Calculated properties

KAlBiH (No. 156)
functional: DFT (PBEsol)
cell volume per atom: 26 A^3/atom

MgCdTe₂ (No. 156)
functional: r2SCAN+rVV10 shifted to the HSE06 gap
n_⊥c (λ = 589 nm): 2.71
n_c(589 nm): 2.68

Y5MgRh6 (Immm)
functional: DFT (r2SCAN)
unscreened plasma energy of the conduction electrons: 4.19 eV
minimum unscreened plasma energy over polarizations: 3.75 eV
lowest-energy plasmon: 11.78 eV
Q_LSP (−ε′/ε″) at 633 nm: 0.46
solar energy absorption of an opaque layer: 40 %
visible light transmission (VLT) through a 10 nm film: 43 %

Ta₂ZrV₂N₅ (No. 156)
functional: DFT (r2SCAN)
cell volume per atom: 10 A^3/atom

Ta₂VMn (No. 123)
functional: DFT (r2SCAN)
DOS at E_F with SOC: 0.94 per eV per atom
cohesive energy with SOC: 5.77 eV/atom

Pr₃Ag₄Sn₄ (No. 71)
functional: DFT (r2SCAN)
N_5d(E_F) of Pr in states/(eV·Pr atom): 0.37
N_4d(E_F) of Ag in states/(eV·Ag atom): 0.038
N_5s(E_F) of Sn in states/(eV·Sn atom): 0.012
N_5p(E_F) of Sn in states/(eV·Sn atom): 0.20

Sc₉Al₃N₂ (No. 164)
functional: DFT (r2SCAN)
lattice parameter along the a axis: 6.259 angstrom
length of lattice vector c: 7.684 angstrom
mass density: 3.271 g/cc
avg. NN distance r_NN: 2.392 angstrom
shortest center-to-vertex distance in the Al coordination polyhedron: 3.127 angstrom
longest Al bond length in the first coordination shell: 3.149 angstrom

MoSnS₂Se₂ (No. 187)
functional: HSE06+D3(BJ)
remark: without LO-TO splitting
top zone-centre optical mode: 444 1/cm

Ba₄Cu₃Ag₃ (No. 11), 2/2 SL
functional: DFT (r2SCAN)
formation energy per atom: -0.1 eV/atom

SrYScTe4 (Pnma)
functional: hybrid DFT (HSE06)
calculated VBM–CBM gap: 1.2 eV

Cu2CdSnTe3S (Cm), Co on Sn's site
functional: r2SCAN+rVV10 with HSE06 band edges
remark: further charges may be stable
(-1/-2) double acceptor level above the valence band: 0.60 eV
(-1/-2) double acceptor level below the conduction band: 0.12 eV

Mg3ZnSe2Te2 (Pmm2)
functional: DFT-LDA
remark: doubtful
reciprocal of the direction-averaged inverse hole effective mass: 0.356 m0

GdCuW₂O₈ (No. 2)
functional: DFT (r2SCAN)
saturation magnetic polarisation J_s: 0.54 T

TiPd₁₂In₃ (No. 123)
functional: DFT (r2SCAN)
per-atom electron population of the occupied In(5p) states: 1.9
mean energy of the filled indium 5p states measured from the Fermi level: -3.62 eV

Mn₈Ge₂B₃ (No. 59)
functional: DFT (r2SCAN)
elastic constant C11: 239 GPa
elastic constant C12: 58.2 GPa
elastic constant C13: 79.3 GPa
elastic constant C22: 251 GPa
elastic constant C23: 58.8 GPa
elastic constant C33: 234 GPa

Be₂GeSiP₄ (No. 82)
functional: hybrid DFT (HSE06)
calculated direct band gap: 1.93 eV
calculated band gap including spin-orbit coupling: 1.54 eV

Ba₃P₄(010) [Fdd2] with an Ag(110) [Fm3̄m] overlayer
functional: r2SCAN+rVV10
shortest nearest-neighbour distance across the interface: 2.45 angstrom
dipole-induced potential shift at the interface: 1.59 eV

PbBi₇O₈Cl₈ (No. 99), nonmagnetic calculation
functional: HSE06+D3
cell volume per atom: 18 A^3/atom

HfAu₂Cu (No. 123), cell parameters taken from TaAu₂Cu
functional: DFT (r2SCAN)
remark: doubtful
mean carrier speed at the Fermi energy: 6.886 10⁵ m/s

indium selenide bromide (No. 11)
functional: SCAN
remark: doubtful: it includes the strain energy of another functional's geometry
formation energy per atom: -0.8 eV/atom

Na₃SbO₃ (No. 217), Va_Sb defect
functional: r2SCAN with HSE06 band edges
remark: further charges may be stable
N_unpaired (q = +1): 0.00
N_unpaired (q = 0): 1
N_unpaired (q = -1): 2
N_unpaired (q = -2): 1
N_unpaired (q = -3): 0.00

Pb₂OClF(001) [Cmme] with an Al₂O₃(011̄2) [R3̄c] overlayer
functional: r2SCAN+rVV10
interfacial work of separation: 1.06 J m⁻²
shortest nearest-neighbour distance across the interface: 1.78 angstrom
dipole-induced potential shift at the interface: 0.30 eV

In₃AlN₄ (No. 8), at a temperature of 600 K
functional: DFT (r2SCAN)
phonon frequency at which cumulative κ_lat reaches 50% of the total: 74 1/cm
phonon frequency at which cumulative κ_lat reaches 90% of the total: 145 1/cm

CmSI (No. 166)
functional: r2SCAN+rVV10
⟨V_Bader⟩(Cm): 20.4 Å3
avg. Bader vol. (S): 27.5 Å3
avg. Bader vol. (I): 49.1 Å3